Computed values

## Lu2SCl4 (space group Pnna)
r²SCAN results
conventional cell volume: 926.8 Å³
number of formula units Z: 4
volume per atom: 33.10 Å³

## MnFe2Ni4Sb4 (space group P-42m)
r²SCAN results
cell volume V (11 atoms): 195.7 Å³
volume per atom: 17.79 Å³

## hexagonal Hf5Ta (space group P-62m)
r2SCAN-L results
unit-cell volume (Z = 1): 129.8 Å³
volume per atom: 21.64 Å³

## rhombohedral BeSe2Zn (space group R-3m)
SG4 results
volume of the conventional unit cell (hexagonal axes): 194.6 Å³
number of atoms in the cell: 12
volume per atom: 16.22 Å³

## trigonal Cd12S9SeTe2 (space group P31m)
PET-OMat-S (machine-learned potential) results
unit-cell volume (Z = 1): 672.3 Å³

## orthorhombic BaBiSr (space group Imm2)
MACE-MPA-0 (machine-learned potential) results
volume of the unit cell: 511.4 Å³
number of atoms in the cell: 12
volume per atom: 42.62 Å³

## monoclinic C8H7ClO2S (space group P2_1/c)
r2SCAN+rVV10 results
conventional cell volume (Z = 4): 803.3 Å³

## tetragonal Co3Mn4Ni (space group I4/mmm)
r²SCAN results
cell volume (16 atoms): 187.4 Å³

## Ge2TiSiO8 (space group Pmmm)
r²SCAN results
volume of the conventional unit cell: 111.1 Å³
number of atoms in the cell: 12
volume per atom: 9.255 Å³

## cubic NiSiTa (space group F-43m)
PBEsol results
cell volume V: 176.6 Å³
number of atoms in the cell: 12
volume per atom: 14.72 Å³

## La2Ni4GaAl3 (space group P-4m2)
PET-OMat-S (machine-learned potential) results
volume of the conventional unit cell: 177.1 Å³
number of formula units Z: 1
volume per atom: 17.71 Å³

## tetragonal Ba2F2OSe2V2 (space group I4/mmm)
PBEsol results
remark: not the ground state; doubtful: it relaxed to a cell whose proportions differ from the given one's by over 8%
unit-cell volume (Z = 2): 319.6 Å³

## orthorhombic CoMnNiPt (space group Pmm2)
PBEsol results
unit cell volume: 49.09 Å³
number of atoms in the cell: 4

## orthorhombic BiPd3 (space group Pmmn)
r²SCAN results
volume of the conventional unit cell (8 atoms): 138.2 Å³
volume per atom: 17.28 Å³

## trigonal Ag3Au3In5Pd (space group P3m1)
HSE06 results
unit-cell volume: 263.3 Å³
number of atoms in the cell: 12

## orthorhombic Cl5CsPb (space group Immm)
r2SCAN+rVV10 results
unit-cell volume: 434.8 Å³
number of atoms in the cell: 14
volume per atom: 31.06 Å³

## Pb2CdSnTe4 (space group R3m)
BLYP results
remark: doubtful: it relaxed to a cell whose proportions differ from the given one's by over 8%
unit cell volume (hexagonal axes): 932.6 Å³
number of formula units Z: 3
volume per atom: 38.86 Å³

## Ag
PET-OMat-S (machine-learned potential) results
unit-cell volume: 71.45 Å³
number of atoms in the cell: 4

## orthorhombic Cs2LaS4Sm (space group Pmma)
r²SCAN results
volume of the unit cell: 505.8 Å³
number of atoms in the cell: 16
volume per atom: 31.61 Å³

## orthorhombic ordered CaCd0.5Zn0.5Se2 (space group Pmm2)
PBEsol results
volume of the unit cell: 236.4 Å³
number of atoms in the cell: 8

## ZrSiC2 (space group P63mc)
r²SCAN results
cell volume V (8 atoms): 107.1 Å³

## tetragonal Ag16Ge7Mg8O32Si (space group I-4)
r²SCAN results
unit cell volume: 1746 Å³
number of formula units Z: 2

## monoclinic Cl6GdLi3 (space group C2/m)
r2SCAN+rVV10 results
volume of the conventional unit cell: 432.6 Å³
number of formula units Z: 2

## monoclinic CuInTe2 (space group C2/m)
PET-OMAD-S (machine-learned potential) results
volume of the conventional unit cell (8 atoms): 191.3 Å³